Simulation summary

Compound, Symmetry, Case, Method, Remark, Result, experimental value
BiPt₂Sn (112̄0) surface, "P6̄m2, hexagonal", t_film = 10.6 Å, r2SCAN-L, -, calculated band gap 0.00 eV, -
F₈Zn₂Zr (0 0 1) surface, "C2/m, monoclinic", t_film = 8.5 Å, WC, -, surface electron affinity 3.09 eV, -
SbSc₅Se₅, "Cm, monoclinic", -, r²SCAN, -, calculated band gap 0.00 eV, -
Cl₆Cs₂NaRh, "Fm3̄m, cubic", -, r2SCAN+rVV10, -, energy above hull 0.0 meV/atom; cohesive energy 3.44 eV/atom; density 3.79 g/cm³, -
tetraindium triselenide (In₄Se₃), "Pnnm, orthorhombic", -, HSE, -, calculated least direct gap 0.61 eV; calculated band gap with spin-orbit coupling 0.59 eV, band gap 0.65 eV
Au₆Ti₂Zr, "C2/m, monoclinic", -, r²SCAN, -, states at the Fermi level 0.62 per eV per atom, -
AuBiTe₂, "R3̄m, rhombohedral", -, r2SCAN+rVV10 shifted to the HSE06 gap, -, refractive index at long wavelengths 3.54; electronic permittivity 12.5; refractive index at 589 nm 4.92; birefringence at long wavelengths 0.233; birefringence at 589 nm 0.164; onset of direct absorption at 1 per μm 1.70 eV, -
Fe2(SeO4)3, P21/c, -, r2SCAN+U, -, net moment 0.00 μB/atom, -
C₁₇H₁₅NO₄, "P1, triclinic", -, r2SCAN+rVV10, -, elastic constant (C44) 5.5 GPa; elastic constant (C55) 8.3 GPa; elastic constant (C66) 6.1 GPa; elastic constant (C14) -1.2 GPa; elastic constant (C15) -2.3 GPa; elastic constant (C16) -3.2 GPa, -
AlC₄Eu₂LiN₈, "C2/c, monoclinic", -, r²SCAN, -, mean electron mass 0.97 m_e, -
CoFeAlSe4, P4122, -, r²SCAN, -, "electrons per atom (filled shells, Co 3d) 7.7; band centre from the valence band top (filled shells, Co 3d) -1.75 eV; electrons per atom (filled shells, Fe 3d) 6.4; band centre from the valence band top (filled shells, Fe 3d) -3.18 eV; electrons per atom (filled shells, Al 3p) 1.8; electrons per atom (filled shells, Se 4p) 4.6", -
O₅Se₂Ti₂Y₂, "I4/mmm, tetragonal", -, r²SCAN, -, mean longitudinal polar phonon 64 meV, -
AlGa₂Pd₂, "P3̄m1, trigonal", -, r2SCAN+rVV10, -, energy of formation -0.63 eV/atom, -
wurtzite gallium mononitride, -, C_Ga-F_N, HSE, -, binding energy (positive if they attract) (Fermi level at the valence band's top) 0.91 eV; binding energy (positive if they attract) (Fermi level at mid-gap) 1.07 eV; binding energy (positive if they attract) (Fermi level at the conduction band's bottom) 1.63 eV; binding energy (positive if they attract) (between neutral defects) 1.63 eV, -
NaPd₂S₃, "P3̄m1, trigonal", -, r²SCAN, -, volume 20.4 Å³/atom, -
C₂₈H₁₂F₂I₂N₄S₁₂, "P1̄, triclinic", -, r2SCAN+rVV10, -, nearest neighbours (C–H) 1.08 Å; nearest neighbours (C–N) 1.16 Å; nearest neighbours (C–C) 1.34 Å; nearest neighbours (C–F) 1.35 Å; nearest neighbours (C–S) 1.73 Å; nearest neighbours (C–I) 2.08 Å, -
S₅Sc₅Se, "C2/m, monoclinic", -, r2SCAN+rVV10, -, elongation of the equilibrium shape 1.02; flatness of the equilibrium shape 1.11; share of the equilibrium shape on its main form of face 36 %; mean surface energy of the equilibrium shape 0.75 J/m²; formation energy of a 5 nm particle -2.022 eV per atom; sphericity of the equilibrium shape 0.81, -
AgBiGa₄, "C2/m, monoclinic", -, r²SCAN, -, colour CIELAB (L*) 89; colour CIELAB (a*) 0.00; colour CIELAB (b*) 0.00; colour CIELAB (C*) 0.00, -
Er2Fe3Si5, P4/mnc, -, r²SCAN, -, shear modulus 109 GPa; Young's modulus 260 GPa; Poisson ratio 0.19; density 7.45 g/cm³; hydrostatic bulk modulus 139 GPa; universal anisotropy index 0.13, -
AgKSbSe₃, "P2₁/m, monoclinic", -, r2SCAN+rVV10, -, volume 27.2 Å³/atom, -
BiCuS₄Zr, "Imma, orthorhombic", -, r²SCAN, -, r2SCAN gap without the coupling 0.43 eV, -
Ba₂FeO₆Sn, "Fm3̄m, cubic", -, r2SCAN+U, -, reflectance (450 nm) 18 %; reflectance (550 nm) 6 %; reflectance (633 nm) 12 %; reflectance (650 nm) 19 %, -
Cu₆MnSe₈Ta, "F4̄3m, cubic", -, r²SCAN, -, shear modulus 22 GPa; Young's modulus 55 GPa, -
BaBiFSr, "P4/nmm, tetragonal", -, PET-MAD-S 1.6 (machine-learned potential), without LO-TO splitting, top optical phonon 207 cm-1, -